CsRb2TlSe2 in Pmn21 by r2SCAN+rVV10 => volume of the unit cell 438.4 Å³, number of atoms in the cell 12
orthorhombic MgB12C2 by r2SCANh => unit cell volume (Z = 4) 432.6 Å³